At the r2SCAN+rVV10 level, GaCmI (space group P-3m1) shows a ΔHf (incl. SOC) of -1.080 eV atom⁻¹ and a Fermi-level density of states g(EF) in the presence of SOC of 0.08 per eV per atom.